Calculated properties

CaCu<sub>2</sub>In intermetallic (space group Fm-3m) / PET-OMAD-S (machine-learned potential) / softest optical mode frequency at q = 0 (negative if unstable) 77.93 cm⁻¹
P6<sub>3</sub>/m Si<sub>3</sub>N<sub>4</sub>(10-10) on a Fm-3m K<sub>2</sub>O(111) substrate, fit 2 / r²SCAN+rVV10 / work of interfacial separation 1.79 J/m^2 / shortest film–substrate distance 1.59 Å / interface dipole Δ 3.29 eV
Fe(CO3)(O2) (space group P1) / r²SCAN+U+rVV10 and HSE06 / highest longitudinal piezoelectric constant e 0.92 C m⁻² / piezoelectric coefficient d<sub>33</sub> maximized over crystal orientation 15.6 pC/N / highest shear-mode piezoelectric charge coefficient 41.2 pC/N / abs(d<sub>h</sub>) 4.5 pC/N / largest longitudinal open-circuit electric field per unit uniaxial stress 172 mV m/N / largest squared electromechanical coupling coefficient for thickness vibration 6.5 %
I4/m Zr<sub>5</sub>Te<sub>4</sub>(110) on a Fm-3m SrSe(100) substrate / r²SCAN+rVV10 / shortest film–substrate distance 3.06 Å / interface dipole Δ 0.71 eV
KErP2S7 (space group P21/c) / DFT-r2SCAN / shear modulus of elasticity 12.7 GPa / Young's modulus 32.4 GPa / Poisson's ratio σ 0.27 / D<sub>calc</sub> 3.09 g/cm³ / bulk modulus 23.0 GPa / elastic anisotropy index Aᵁ 1.0
Ca<sub>2</sub>Cu<sub>4</sub>InSn<sub>3</sub> intermetallic (space group P-4m2) / DFT-r2SCAN / plasma frequency 5.64 eV / r.m.s. Fermi speed 8.27 ×10⁵ m/s / figure of merit ρ<sub>0λ</sub> 13.1 ×10⁻¹⁶ Ω m² / plasma frequency along the direction where it is lowest 5.33 eV / largest principal value of ω<sub>p</sub> 5.79 eV / ρλ product along the best axis 12.0 ×10⁻¹⁶ Ω m²
C<sub>10</sub>H<sub>2</sub>Cl<sub>4</sub>F<sub>3</sub>NO<sub>2</sub> (space group P-1) / r²SCAN+rVV10 / splitting of the top two valence bands 0.00 eV
Hg<sub>7</sub>WAs<sub>8</sub>P<sub>8</sub> (space group P1) / r²SCAN+rVV10 / shear modulus of elasticity 19 GPa / Young's modulus 50 GPa
ZrVRu (space group Imma) / DFT-r2SCAN / bulk modulus B<sub>0</sub> 196 GPa
Sr<sub>2</sub>Ru<sub>2</sub>Ga<sub>3</sub> intermetallic (space group C2/m) / DFT-r2SCAN / bulk modulus B<sub>0</sub> 73 GPa
cesium platinum hydride Cs<sub>3</sub>PtH<sub>5</sub> (space group P4/mbm) / DFT-r2SCAN / Cs 5p orbital occupancy per atom 6.0 / barycentre of the filled part of the Cs 5p band referenced to the valence band edge E<sub>v</sub> -8.58 eV / Pt 5d orbital occupancy per atom 9.1 / barycentre of the filled part of the Pt 5d band referenced to the valence band edge E<sub>v</sub> -1.77 eV / H 1s orbital occupancy per atom 1.4 / barycentre of the filled part of the H 1s band referenced to the valence band edge E<sub>v</sub> -2.44 eV
CaY<sub>12</sub>Co<sub>6</sub> intermetallic (space group Im-3) / DFT-r2SCAN / density of states at the Fermi energy 0.66 per eV per atom
Pd<sub>2</sub>Ag<sub>5</sub>Au<sub>2</sub> intermetallic (space group P-1) / DFT-r2SCAN / average Bader volume per Pd atom 16.5 Å^3 / average Bader volume per Ag atom 16.0 Å^3 / average Bader volume per Au atom 18.7 Å^3
Ge2H6O2Se (space group Cmcm), on the lattice of Ge2H6O2S / r²SCAN+D3(BJ) (remark: doubtful) / hole eff. mass (directional harmonic avg.) 1.208 m₀
Sn<sub>2</sub>Cd<sub>2</sub>AsP<sub>3</sub> (space group C2) / DFT-r2SCAN / cell volume per atom 26.2 Å^3/atom
strontium lanthanum silicide SrLaSi<sub>2</sub> (space group Cmcm) / DFT-r2SCAN / net spin moment 0.00 μB/atom